Calculated properties

formula	space group	functional	theoretical minimum direct energy gap [eV]
triclinic K2Sn2Se5O	P1, triclinic	GW (G₀W₀@PBE)	2.553